{"compound": "Cd2NiC10N4O8H14Cl4", "space_group": "P-1", "method": "HSE06", "remark": "another spin order may be lower", "total spin moment [μB/formula unit]": 2.00}